Computed values

We ran r²SCAN+D3(BJ) on V2Se3SN6Cl4 [P1] and found that its conventional cell volume (Z = 1) is 302.1 Å³ and its volume per atom is 18.88 Å³.

When orthorhombic CrWN2 [Pmm2] is calculated with PBEsol, the volume of the conventional unit cell (4 atoms) is 36.18 Å³.

When tetragonal ScGa15Al16As32 [I-42m] is calculated with r²SCANh, the conventional cell volume is 2929 Å³ and the number of formula units Z is 2.

When tetragonal Ta2Ru [I4/mmm] is calculated with r2SCAN, the volume of the unit cell (6 atoms) is 99.17 Å³.